Calculated properties

crystal; space group; theory; result
LiTlY2S4; Cmcm; r²SCAN; "cell volume V (32 atoms) 753.9 Å³; volume per atom 23.56 Å³"
FeCo2PdN; P4/mmm; HSE06; cell volume V (Z = 1) 57.53 Å³
cubic Tl2O3; -; r²SCAN; cell volume V (Z = 16) 1193 Å³
Hg3BeSe4; I-42m; r²SCAN; "cell volume V 412.0 Å³; number of formula units Z 2"
Sr2Ga3; Cmcm; r²SCAN+SOC; "cell volume V (Z = 4) 557.3 Å³; volume per atom 27.86 Å³"
BaGaF5; C2/c; r²SCAN; "cell volume V 462.0 Å³; number of atoms in the cell 28"
Ca4SiTe2; Pnma; r²SCAN; "cell volume V 878.6 Å³; number of formula units Z 4"
Na2MgBr2Cl2; I4/mmm; r²SCAN; "cell volume V 364.6 Å³; number of atoms in the cell 14; volume per atom 26.04 Å³"
Ti13Sn3; Pm; r²SCAN; "cell volume V 286.7 Å³; number of formula units Z 1"
NiGeWO6; Pbcn; r²SCAN+U; cell volume V (36 atoms) 366.8 Å³
BaPdAg2In4; R-3m; PBEsol; cell volume V (hexagonal axes, 24 atoms) 570.5 Å³
GeBiTe2; R-3m; PBEsol; cell volume V (hexagonal axes, Z = 3) 341.7 Å³
Hg2SO4; C2; r²SCAN+rVV10; "cell volume V 227.5 Å³; number of formula units Z 2"
half-Heusler TiPtSn; -; rVV10; cell volume V (12 atoms) 247.4 Å³
AsSI; P2_1/m; HSE06+D3; cell volume V (6 atoms) 179.2 Å³
Al3B5P8; P3m1; PBE+D3(BJ); "cell volume V (Z = 1) 245.3 Å³; volume per atom 15.33 Å³"
InPb3Al8; P-3m1; LDA; "cell volume V 247.7 Å³; number of formula units Z 1"
SbAs3Te6; P2_1/m; r²SCAN+rVV10; "cell volume V 626.0 Å³; number of atoms in the cell 20; volume per atom 31.30 Å³"
Al3B2As4Sb; R3m; HSE06; cell volume V (hexagonal axes, 30 atoms) 606.7 Å³
Cd2SSe; Cm; PBE; "cell volume V 670.1 Å³; number of formula units Z 6"
1T-NbSe2; -; PBE+D3(BJ); "cell volume V 61.96 Å³; number of atoms in the cell 3"
Cs2MgSnSe4; I-42m; WC; "cell volume V 510.0 Å³; number of formula units Z 2; volume per atom 31.88 Å³"
Sr2PbZr3F18; Immm; r²SCAN; "cell volume V 1055 Å³; number of formula units Z 2; volume per atom 21.98 Å³"
YTi2Ir2; I4/mmm; HSE06; "cell volume V 190.6 Å³; number of atoms in the cell 10"